orthorhombic GaIn4Ag8 [Pmm2]
functional: r²SCAN
Im ε_inter at ħω = 0.5 eV: 164
Im ε_inter at ħω = 0.75 eV: 94
Im ε_inter at ħω = 1 eV: 51
Im ε_inter at ħω = 1.25 eV: 31
Im ε_inter at ħω = 1.5 eV: 21
Im ε_inter at ħω = 2 eV: 12

hexagonal GaIrNb [P-6m2]
functional: r²SCAN
Im ε_inter at ħω = 3 eV: 20
Im ε_inter at ħω = 5 eV: 17

cubic GaZnEu2 [Fm-3m]
functional: r²SCAN
Im ε_inter at ħω = 3 eV: 12
Im ε_inter at ħω = 5 eV: 5.0

orthorhombic Ir3Mo2B5 [Imm2]
functional: r²SCAN
Im ε_inter at ħω = 3 eV: 20
Im ε_inter at ħω = 5 eV: 13